Computed values

Mg$_{4}$PdAl (space group #97); PBEsol; volume of the conventional unit cell (Z = 2) 233.0 Å³; volume per atom 19.42 Å³
Hg$_{2}$ZnS$_{3}$ (space group #36); r2SCAN+rVV10; unit cell volume (Z = 4) 558.2 Å³
Cs2RbNpF8 (space group I-4m2); r2SCAN+U; cell volume (Z = 2) 505.9 Å³
Mg$_{2}$Ir$_{2}$LiZn$_{3}$ (space group #21); PET-OMAD-S (machine-learned potential); unit cell volume (Z = 2) 226.7 Å³
Nb2Sb24O41 (space group P222); r2SCAN; volume of the unit cell 1037 Å³; number of atoms in the cell 67
La$_{2}$TiScO$_{6}$ (space group #123); PET-OMat-S (machine-learned potential); unit-cell volume 129.7 Å³; number of formula units Z 1
W$_{2}$RuPt (space group #139); vdW-DF3-opt1; cell volume V 119.2 Å³; number of formula units Z 2
Y$_{4}$Fe$_{2}$TiO$_{10}$ (space group #139); PBE+U; cell volume (34 atoms) 413.4 Å³
MgHfN2 (space group P3m1); LDA; volume of the unit cell (Z = 1) 47.95 Å³; volume per atom 11.99 Å³
La$_{11}$LuIn$_{20}$O$_{48}$ (space group #22); HSE06; cell volume V 4717 Å³; number of formula units Z 4
MnFe$_{4}$Co$_{3}$ (space group #35); MACE-MPA-0 (machine-learned potential); unit cell volume 185.0 Å³; number of formula units Z 2
LaEuBr$_{4}$ (space group #15); r2SCAN+rVV10; unit cell volume (Z = 4) 744.7 Å³
HfVCo$_{2}$Si$_{2}$ (space group #31); r2SCAN; unit cell volume (12 atoms) 155.9 Å³
vacancy-ordered double perovskite Rb2TeBr6 (space group Fm-3m); HSE06+D3; volume of the conventional unit cell 1196 Å³; number of atoms in the cell 36; volume per atom 33.21 Å³
Li$_{4}$Cu$_{3}$MnO$_{8}$ (space group #166); r2SCAN+U; cell volume (hexagonal axes, Z = 3) 414.2 Å³
millerite (NiS); r2SCAN; conventional cell volume (hexagonal axes) 249.7 Å³; number of formula units Z 9; volume per atom 13.87 Å³